Calculated properties

Q: What does HSE06 give for Ag₂ZnSiS₂TeSe in Cm, no. 8?
A: The directional harmonic mean hole mass ⟨1/mh*⟩⁻¹ is 0.573 m_e and the formation energy referenced to the Fmm2 phases of Ag₂ZnSiS₂Te₂ and Ag₂ZnSiS₂Se₂ is -1.189 meV per atom.